| Formula | Space group | Functional | L* value | Color coordinate a* | b* coordinate in CIELAB colour space | C* value in CIELAB color space |
|---|---|---|---|---|---|---|
| tetragonal La₂Cu₃AgAs₄ | P-4m2 | r2SCAN | 76 | 1 | -1 | 1 |
| LaZn2Al4 | Cmmm | r2SCAN | 87 | 1 | 1 | 2 |
| MgPd3Au | C2/c | r2SCAN | 81 | 0.00 | 5 | 5 |
| orthorhombic SrMgAu₂Ge | Imm2 | r2SCAN | 79 | -2 | 5 | 6 |
| cubic EuPdH₃ | Pm-3m | r2SCAN | 57 | 11 | 3 | 11 |
| tetragonal Pt₅Cu₄Al | P4/mmm | r2SCAN | 83 | 1 | 7 | 7 |
| triclinic RhSi₄As₄ | P1 | r2SCAN | 69 | -6 | -6 | 8 |
| orthorhombic Y₂Ru₂Sn | Immm | r2SCAN | 77 | 1 | 3 | 3 |
| monoclinic TiPd₄Al | C2/m | r2SCAN | 77 | 1 | -4 | 4 |
| monoclinic YMg₅Pd₆ | P2/m | r2SCAN | 83 | -1 | 12 | 12 |
| tetragonal Au₅SnSi | P4/mmm | r2SCAN | 86 | 1 | 6 | 6 |
| orthorhombic Ca₃Ru | Pnma | r2SCAN | 79 | 1 | 0.00 | 1 |